DFT results

Zn2SnSb2 in No. 108
functional: HSE06
calculated E_gap: 0.00 eV

Ag2F3 in No. 123
functional: HSE06
remark: doubtful: the run may have ended in a false, metastable or unconverged electronic or spin state
calculated E_gap: 0.00 eV

Na2ZnSnSe4 in No. 121, I-42m order with 33% unlike pairs
functional: HSEsol
calculated E_gap: 1.07 eV

GaTiN2 in P4/mmm
functional: r2SCAN
calculated E_gap: 0.00 eV

BaZn2Bi2 in No. 69
functional: r2SCAN
calculated E_gap: 0.00 eV

Au4H4Se3S in No. 8
functional: HSE06+D3(BJ)
calculated E_gap: 2.39 eV

ZnFeF4 in No. 65
functional: HSE06
calculated E_gap: 2.84 eV

BaFeN2 in No. 64
functional: HSE06
calculated E_gap: 1.45 eV